Calculated properties

CsC (P-62m, #189) by PET-MAD-S 1.6 (machine-learned potential) -> cell volume (Z = 6) 383.9 Å³